First-principles data

r²SCAN predicts that Ag2CO3 (space group P31c) has a gap slope with pressure of 12.6 meV/GPa, a theoretical gap slope with log volume of -0.66 eV, a theoretical least direct gap slope with log volume of -0.66 eV and a hydrostatic bulk modulus of 52.2 GPa. r²SCAN gives LiCa4B3N6 (space group Im-3m) a gap slope with pressure of 31.7 meV/GPa, a theoretical gap slope with log volume of -2.90 eV, a theoretical least direct gap slope with log volume of -4.55 eV and a hydrostatic bulk modulus of 91.5 GPa. r²SCAN+rVV10 predicts that C4H14Br4N2Pd (space group P2_1/c) has a gap slope with pressure of -147 meV/GPa, a theoretical gap slope with log volume of 2.87 eV, a theoretical least direct gap slope with log volume of 2.76 eV and a hydrostatic bulk modulus of 19.5 GPa. r²SCAN+rVV10 gives C3H8O6P2Zn (space group P21/c) a gap slope with pressure of 78.7 meV/GPa, a theoretical gap slope with log volume of -1.90 eV, a theoretical least direct gap slope with log volume of -1.60 eV and a hydrostatic bulk modulus of 24.1 GPa. r²SCAN+U+rVV10 gives MnCl2·H2O (space group Pnma) a gap slope with pressure of -75.7 meV/GPa, a theoretical gap slope with log volume of 1.96 eV, a theoretical least direct gap slope with log volume of 1.83 eV, a log moment slope with log volume of 0.01 and a hydrostatic bulk modulus of 25.9 GPa. r²SCAN gives BaErCuS3 (space group Cmcm) (remark: 4f levels left out) a gap slope with pressure of -15.0 meV/GPa, a theoretical gap slope with log volume of 0.91 eV, a theoretical least direct gap slope with log volume of 0.08 eV and a hydrostatic bulk modulus of 60.3 GPa. r²SCAN+rVV10 predicts that Hg2TeO3 (space group Pma2) has a gap slope with pressure of -162 meV/GPa, a theoretical gap slope with log volume of 3.26 eV, a theoretical least direct gap slope with log volume of 3.39 eV and a hydrostatic bulk modulus of 20.2 GPa. r²SCAN+rVV10 gives LiClO2 (space group P4_2/ncm) a gap slope with pressure of -21.6 meV/GPa, a theoretical gap slope with log volume of 0.50 eV, a theoretical least direct gap slope with log volume of 0.50 eV and a hydrostatic bulk modulus of 23.2 GPa. r²SCAN+rVV10 gives RbPrS2 (space group R-3m) (remark: 4f levels left out) a gap slope with pressure of -41.6 meV/GPa, a theoretical gap slope with log volume of 1.82 eV, a theoretical least direct gap slope with log volume of 2.19 eV and a hydrostatic bulk modulus of 43.8 GPa. r²SCAN predicts that LaAs3O9 (space group C222_1) has a gap slope with pressure of 30.6 meV/GPa, a theoretical gap slope with log volume of -1.74 eV, a theoretical least direct gap slope with log volume of -1.75 eV and a hydrostatic bulk modulus of 57.1 GPa. r²SCAN+U predicts that norrishite (KLiMn2Si4O12) has a gap slope with pressure of -16.2 meV/GPa, a theoretical gap slope with log volume of 0.94 eV, a theoretical least direct gap slope with log volume of 1.04 eV, a log moment slope with log volume of 0.07 and a hydrostatic bulk modulus of 57.8 GPa. r²SCAN predicts that La3SbN2 (space group Pmmn) has a gap slope with pressure of -32.6 meV/GPa, a theoretical gap slope with log volume of 2.20 eV, a theoretical least direct gap slope with log volume of 2.20 eV and a hydrostatic bulk modulus of 67.3 GPa. r²SCAN+rVV10 gives K2As3 (space group Fmmm) a gap slope with pressure of 19.7 meV/GPa, a theoretical gap slope with log volume of -0.34 eV and a hydrostatic bulk modulus of 17.1 GPa. r²SCAN+U predicts that MnHfTiO6 (space group P4_2nm) has a gap slope with pressure of 23.1 meV/GPa, a theoretical gap slope with log volume of -5.28 eV, a theoretical least direct gap slope with log volume of -5.28 eV, a log moment slope with log volume of 0.57 and a hydrostatic bulk modulus of 229 GPa. r²SCAN predicts that half-Heusler ScNiSb has a gap slope with pressure of 4.0 meV/GPa, a theoretical gap slope with log volume of -0.45 eV, a theoretical least direct gap slope with log volume of -1.77 eV and a hydrostatic bulk modulus of 113 GPa. r²SCAN gives TiVS3 (space group R-3) a gap slope with pressure of -31.7 meV/GPa, a theoretical gap slope with log volume of 2.89 eV, a theoretical least direct gap slope with log volume of 2.89 eV, a log moment slope with log volume of 1.00 and a hydrostatic bulk modulus of 91.2 GPa. r²SCAN gives RbFe2S3 (space group Cmcm) a gap slope with pressure of -28.3 meV/GPa, a theoretical gap slope with log volume of 0.48 eV, a theoretical least direct gap slope with log volume of 0.23 eV, a log moment slope with log volume of 0.18 and a hydrostatic bulk modulus of 16.8 GPa. r²SCAN predicts that Ho3CuSnS7 (space group P63) (remark: 4f levels left out) has a gap slope with pressure of 26.3 meV/GPa, a theoretical gap slope with log volume of -1.74 eV, a theoretical least direct gap slope with log volume of -1.74 eV and a hydrostatic bulk modulus of 66.1 GPa. r²SCAN gives BaPtV2O8 (space group C2/m) a gap slope with pressure of 18.0 meV/GPa, a theoretical gap slope with log volume of -0.84 eV, a theoretical least direct gap slope with log volume of -0.97 eV and a hydrostatic bulk modulus of 46.8 GPa. r²SCAN+U predicts that Nb2MoO6 (space group C2/m) has a gap slope with pressure of -4.7 meV/GPa, a theoretical gap slope with log volume of 0.98 eV, a theoretical least direct gap slope with log volume of 0.48 eV, a log moment slope with log volume of 0.50 and a hydrostatic bulk modulus of 206 GPa. r²SCAN+rVV10 predicts that C24H21F2NO3 (space group P1) has a gap slope with pressure of -58.5 meV/GPa, a theoretical gap slope with log volume of 0.69 eV, a theoretical least direct gap slope with log volume of 0.69 eV and a hydrostatic bulk modulus of 11.9 GPa. r²SCAN predicts that SrAg2GeSe2S2 (space group C2) has a gap slope with pressure of -41.4 meV/GPa, a theoretical gap slope with log volume of 1.60 eV, a theoretical least direct gap slope with log volume of 2.24 eV and a hydrostatic bulk modulus of 38.7 GPa. r²SCAN+rVV10 predicts that BaAl2Se4 (space group P4/nbm) has a gap slope with pressure of 11.0 meV/GPa, a theoretical gap slope with log volume of -0.36 eV, a theoretical least direct gap slope with log volume of -0.05 eV and a hydrostatic bulk modulus of 32.4 GPa. r²SCAN+rVV10 gives K3Cu3Nb2S8 (space group C2/c) a gap slope with pressure of -34.5 meV/GPa, a theoretical gap slope with log volume of 0.59 eV, a theoretical least direct gap slope with log volume of 0.20 eV and a hydrostatic bulk modulus of 17.2 GPa. r²SCAN+rVV10 gives C16H18N4Na2O12V2 (space group P-1) a gap slope with pressure of -76.9 meV/GPa, a theoretical gap slope with log volume of 1.25 eV, a theoretical least direct gap slope with log volume of 1.25 eV and a hydrostatic bulk modulus of 16.2 GPa. r²SCAN+U gives Sr2MnWO6 (space group C2/m) a gap slope with pressure of -50.1 meV/GPa, a theoretical gap slope with log volume of 6.97 eV, a theoretical least direct gap slope with log volume of 7.04 eV, a log moment slope with log volume of 0.11 and a hydrostatic bulk modulus of 139 GPa. r²SCAN predicts that BaHf(BO3)2 (space group R-3) has a gap slope with pressure of -0.8 meV/GPa, a theoretical gap slope with log volume of 0.07 eV, a theoretical least direct gap slope with log volume of 0.07 eV and a hydrostatic bulk modulus of 85.4 GPa. r²SCAN predicts that Bi4MnS7 (space group C2/m) has a gap slope with pressure of -31.5 meV/GPa, a theoretical gap slope with log volume of 1.15 eV, a log moment slope with log volume of 0.06 and a hydrostatic bulk modulus of 36.6 GPa. r²SCAN+rVV10 predicts that RbBa4Sb3O (space group I4/mcm) has a gap slope with pressure of -27.5 meV/GPa, a theoretical gap slope with log volume of 0.77 eV, a theoretical least direct gap slope with log volume of 0.34 eV and a hydrostatic bulk modulus of 28.1 GPa. r²SCAN predicts that RuAsTe (space group P21/c) has a gap slope with pressure of 18.6 meV/GPa, a theoretical gap slope with log volume of -2.42 eV and a hydrostatic bulk modulus of 130 GPa. r²SCAN+U+rVV10 gives Cs4Bi2MnCl12 (space group R-3m) a gap slope with pressure of -74.0 meV/GPa, a theoretical gap slope with log volume of 1.50 eV, a log moment slope with log volume of 0.00 and a hydrostatic bulk modulus of 20.3 GPa. r²SCAN+rVV10 predicts that C7H7ClO4 (space group P-1) has a gap slope with pressure of -166 meV/GPa, a theoretical gap slope with log volume of 2.19 eV, a theoretical least direct gap slope with log volume of 1.29 eV and a hydrostatic bulk modulus of 13.2 GPa.